## tetragonal LaNiGe (space group I4$_{1}$md, tetragonal)
r²SCAN results
formation energy: -0.8 eV atom⁻¹